## Cu5RhBr12 (C2/m)
r2SCAN+U+rVV10 results
electronic density of states at the Fermi level N(EF): 0.21 per eV per atom

## MgBeGe2As4 (I-4)
HSE12s results
computed minimum direct band gap: 1.578 eV
mh* (harmonic average over directions): 0.211 m_0

## Sr7Zr(BO3)6 (R-3), substitutional Dy impurity at the Sr site, position 3a, x/a = 0, y/b = 0, z/c = 0
r2SCAN with HSE06 band edges results
remark: further charges may be stable
emission bandwidth at 300 K for hole capture by a center of charge 0: 0.77 eV

## WAl5 (R32), [1-100] axis strained uniaxially by +2.4%
SCAN results
electronic DOS in a window of about ±0.2 eV centered on the Fermi energy: 0.245 states/eV per atom

## B3 BeSe
r²SCAN results
Be–Se nearest-neighbor distance: 2.24 Å

## amorphous Si3N4, Be on Si's site, mean over sites, Fermi level at the valence band's top, against hcp Be and Si
r²SCAN results
remark: the same calculation in HSE06 failed its lab check in oxides; a learned potential made the glass
ΔEf (charge state 0): 2.31 eV
ΔEf (charge state -1): 2.91 eV
ΔEf (charge state -2): 3.59 eV

## Na3MgIr2O6 (C2/m)
r²SCAN results
magnetization M: 0.00 μ_B/atom

## MgGa2SiN4(110) (I-42m), N-terminated, with 2 Ga beneath and, on the other side, MgSiN2-terminated, with N beneath
r²SCAN results
average surface energy: 2.14 J/m^2
energy of occupied surface states above the valence band maximum: 0.45 eV
bulk CBM minus lowest unoccupied surface-state energy: 0.33 eV
average of the principal surface stresses (mean of both faces, tension positive): -0.3 N/m

## Sr2PtAu3In4 (P-4m2)
r²SCAN results
Au–In nearest-neighbor distance: 2.70 Å
Pt–In nearest-neighbor distance: 2.70 Å
Sr–Pt nearest-neighbor distance: 3.53 Å

## La4N2O3 (C2/m)
PBEsol results
remark: without LO-TO splitting
top zone-centre optical mode: 569 cm^-1

## Al3B2As5 (Imm2)
WC results
mean atomic volume: 18.9 Å^3/atom

## HoV6Sn6 (P6/mmm)
r²SCAN results
plasma frequency ωp: 1.92 eV
Fermi-surface rms average of vF: 3.08 ×10⁵ m/s
λ × ρ0: 44.5 ×10⁻¹⁶ Ω m²
minimum plasma frequency: 1.67 eV
maximum plasma energy ħω_p: 2.03 eV
figure of merit ρλ along the optimal transport axis: 40.7 ×10⁻¹⁶ Ω m²

## Hf3GeO8 (Immm)
HSE06+BSE results
index of refraction at 589 nm (excitons included): 2.104

## C10H18OS4 (P21)
r2SCAN+rVV10 results
energy above the hull (EAH): 105 meV per atom
E_coh: 4.22 eV/atom
density: 1.45 g cm⁻³

## Ti5Co6Cu (Immm), [001] axis strained uniaxially by -3%
r²SCAN results
computed band gap: 0.00 eV

## Mg5Ta3N8 (R-3m)
r²SCAN results
optical absorption per unit volume of a small spherical particle in water between 400 and 700 nm: 4.2 μm²/μm³
optical absorption per unit volume of a small spherical particle in water between 700 and 1350 nm: 13 μm²/μm³

## ScTiN2 (R-3m)
PBEsol results
modulus of rigidity: 193 GPa
Young's modulus: 463 GPa

## HfAgGa (P-6m2)
r²SCAN results
ΔHf: -0.26 eV/atom

## KIn3Br4 (P2/c)
r2SCAN+rVV10 results
computed minimum direct band gap: 1.82 eV

## PtTeSe/MoSTe heterobilayer
r2SCAN+rVV10 with HSE06 band edges results
remark: unreliable, as it has next to no gap; this method failed a lab check: barrier for holes
VBM of MoSTe relative to PtTeSe: 0.670 eV

## α-quartz GeO2, interstitial Na diffusion, q=+1
RPA+ on r2SCAN's orbitals results
remark: 1 of the search's elastic bands or relaxations gave no result, which could hide a lower path; this method missed its lab check
ΔEm ([0 0 1] direction): 0.09 eV

## Ir2InB2 (I4/mmm)
r²SCAN results
imaginary part of the interband dielectric function at 0.5 eV: 28
imaginary part of the interband dielectric function at 0.75 eV: 21
imaginary part of the interband dielectric function at 1 eV: 17
imaginary part of the interband dielectric function at 1.25 eV: 14
imaginary part of the interband dielectric function at 1.5 eV: 13
imaginary part of the interband dielectric function at 2 eV: 14

## MgZn7Se8 (F-43m), Se vacancy, site 16e at 0.63 0.63 0.63
r2SCAN with HSE06 band edges results
remark: further charges may be stable
transition level ε(2+/0) measured from the VBM: 1.54 eV
transition level ε(2+/0) measured down from the CBM: 0.95 eV

## YBiSe3 (P2_1/m), Se vacancy, reduced coordinates (0.75, 0.25, -0.02), position 2e
r2SCAN+rVV10 with HSE06 band edges results
remark: further charges may be stable
transition level ε(2+/0) measured from the VBM: 0.68 eV
transition level ε(2+/0) measured down from the CBM: 1.24 eV
transition level ε(0/2-) measured from the VBM: 1.32 eV
transition level ε(0/2-) measured down from the CBM: 0.60 eV